* Pd6CuAuIn2 (P-1), 2 + 2 superlattice: DFT-r2SCAN near-Fermi-level density of states (DOS, window half-width ≈ 0.4 eV) 0.380 states/eV per atom
* Nb6MoW3 (Amm2): DFT-HSE06 near-Fermi-level density of states (DOS, window half-width ≈ 0.4 eV) 0.739 states/eV per atom, formation energy referenced to the I4/mmm phases of Nb3Mo2 and Nb3W2 0.903 meV atom⁻¹
* Sr2AuAl7 (P4mm), Ga substituting for Al (Ga_{Al}) (site 1 of 5), 1 out of 28: DFT-HSE06 near-Fermi-level density of states (DOS, window half-width ≈ 0.4 eV) 0.248 states/eV per atom
* InAs4Al2N7 (R3m): DFT-PBEsol near-Fermi-level density of states (DOS, window half-width ≈ 0.4 eV) 0.207 states/eV per atom
* Ge2Si5C (P3m1), neutral antisite C on the Si sublattice (C_{Si}) (site 4 of 5), supercell of 32 atoms: BEEF-vdW near-Fermi-level density of states (DOS, window half-width ≈ 0.4 eV) 0.084 states/eV per atom
* AuPdSn (Pmn21), same cell size and shape as AuInSn: r²SCAN+SOC near-Fermi-level density of states (DOS, window half-width ≈ 0.4 eV) 0.478 states/eV per atom
* Ni (Fm-3m), W at a substitutional site (W_{Ni}), 1 out of 27: DFT-HSE06 (remark: doubtful) near-Fermi-level density of states (DOS, window half-width ≈ 0.4 eV) 0.398 states/eV per atom, net spin magnetisation per cell 17.88 μ_B
* CoPtIr2Ge2Si6 (Pm), -3% biaxial strain parallel to (001), zero out-of-plane strain: DFT-PBEsol near-Fermi-level density of states (DOS, window half-width ≈ 0.4 eV) 0.268 states/eV per atom, energy relative to the unstrained structure 33.47 meV atom⁻¹, mean biaxial stress (tension positive) -12.58 GPa